Simulation summary

crystal; space group; case; theory; remark; result
CaLaMnNbO6; P21; temperature: 300; Boltzmann equation in r²SCAN+U; without scattering by spins; "orientation-averaged phonon thermal conductivity at room temperature from r²SCAN+U Boltzmann transport calculations 2.48 W m-1 K-1; r2SCAN+U phonon thermal conductivity at room temperature in the direction of poorest heat conduction 2.36 W m-1 K-1; ratio of κph along the most conductive direction to that along the least conductive (300 K, Boltzmann equation, r²SCAN+U) 1.13"
sodium cuprate(III); C2/m; temperature: 300; Boltzmann equation in r²SCAN+U; -; "orientation-averaged phonon thermal conductivity at room temperature from r²SCAN+U Boltzmann transport calculations 18.55 W m-1 K-1; r2SCAN+U phonon thermal conductivity at room temperature in the direction of poorest heat conduction 5.91 W m-1 K-1; maximum-to-minimum directional phonon thermal conductivity ratio at room temperature from r²SCAN+U 6.8; r2SCAN+U average phonon linewidth-to-frequency ratio at room temperature 1.8 %; proportion of κ_lat due to intermode phonon tunnelling at room temperature (Boltzmann transport, r²SCAN+U) 1.15 %"